Calculations on monoclinic Ca2 Ir2 Mg1 Sn3 (space group No. 8) with r2SCAN yield a Ca 3d PDOS at EF (states/eV/Ca atom) of 0.29, an Ir 5d PDOS at EF (states/eV/Ir atom) of 0.43, a Sn 5s PDOS at EF (states/eV/Sn atom) of 0.038 and a Sn 5p PDOS at EF (states/eV/Sn atom) of 0.40.
Calculations on trigonal In3 Sb2 (space group No. 164) with r2SCAN+rVV10 yield an In 5s PDOS at EF (states/eV/In atom) of 0.18, an In 5p PDOS at EF (states/eV/In atom) of 0.20, a Sb 5s PDOS at EF (states/eV/Sb atom) of 0.063 and a Sb 5p PDOS at EF (states/eV/Sb atom) of 0.18.